## As3 Ca2 Mg2 Ni1 (space group P63/mmc)
r2SCAN results
transport spin polarization: -15 %